DFT results

BaAgRhCl$_{6}$ (P312)
functional: r2SCAN+rVV10
mean atomic volume: 27.2 A^3/atom

RhSbS (110) surface (P2$_{1}$3), S termination above Rh, from the bulk band edges
functional: HSE06 hybrid DFT
valence band maximum below the vacuum level: 5.50 eV

Y$_{2}$CuSi$_{3}$ (Fmmm)
functional: r2SCAN meta-GGA
reflectivity at 450 nm: 43 %
reflectivity at 550 nm: 55 %
reflectivity at 633 nm: 56 %
reflectivity at 650 nm: 55 %

beta-CaP$_{2}$O$_{6}$
functional: r2SCAN shifted to the HSE06 gap
E$_{onset}$ (direct absorption, α = 1/μm): 8.14 eV
computed absorption onset energy minus bandgap: 0.57 eV
E$_{onset}$ (direct absorption, α = 10/μm): 9.24 eV
coefficient of direct absorption for 589 nm light: 0.00 per μm
limiting efficiency of a 0.5-micrometre-thick solar cell based on the direct absorption spectrum: 0.0 %

SrNi(SO$_{4}$)$_{2}$ (R-3)
functional: r2SCAN+U
average self-force constant of Sr: 66 N/m
average self-force constant of Ni: 184 N/m
average self-force constant of S: 1244 N/m
average self-force constant of O: 369 N/m

Ti$_{6}$ZnSn (P-6m2)
functional: r2SCAN meta-GGA
worst-axis ρ$_{0λ}$: 50.0 ×10⁻¹⁶ Ω m²
transport spin polarization: 27 %

V$_{6}$WGe (Amm2)
functional: r2SCAN meta-GGA
real relative permittivity (n² − k²) at 633 nm: 1.2
imaginary part of the relative permittivity at 633 nm: 24

Pb5ZrTi4O15 (Cmm2), Ti vacancy, site 4e at 0 0.3 0.45, in the growth that favours it most
functional: r2SCAN with HSE06 band edges
remark: further charges may be stable
defect formation energy at mid-gap: 0.68 eV